DFT results

Calculations on Na2PdSe2 (space group Cmc21) with r2SCAN yield an electron effective mass of 0.60 m_e.
With r2SCAN, we obtain for monoclinic CsTaCl6 (cesium hexachlorotantalate) (space group C2/m) (remark: doubtful) an electron effective mass of 1.74 m_e.
With r2SCAN, we obtain for orthorhombic GaCmO3 (space group Pnma) an electron effective mass of 0.40 m_e.
Calculations on tetragonal Bi2Ca5O2 (space group P4/mmm) with r2SCAN yield an electron effective mass of 0.21 m_e.